Calculated properties

With TASK, we obtain for Rb2Sn2S3 [I213] a theoretical excess of the least direct gap over the band gap in TASK of 0.02 eV. With TASK, we obtain for rhombohedral Y$_{3}$InS$_{6}$ [R3, #146] a theoretical excess of the least direct gap over the band gap in TASK of 0.19 eV. With TASK, we obtain for Y2MgSe4 [Fd-3m] a theoretical excess of the least direct gap over the band gap in TASK of 0.00 eV.